Computed values

CaCo3Rh3As4 (P-6m2) was studied in r²SCAN, where its absolute value of the nuclear quadrupole coupling constant of cobalt equals 11.7 MHz, its Co NQR frequency ν_NQR (highest line) equals 2.48 MHz, its main component Vzz of the EFG tensor at Rh equals -5.12 ×10²¹ V/m² and its electric field gradient asymmetry η at the rhodium nucleus equals 0.50.
Ta₂Zr₂In₂AlGa (P4mm) (3 + 3 superlattice) was studied in rMS-RPBEl (remark: doubtful: differences from other cells or methods may come from unequal k-meshes, smearings or other settings), where its density of states N(E) averaged over approximately EF ± 0.4 eV equals 0.448 states/eV per atom.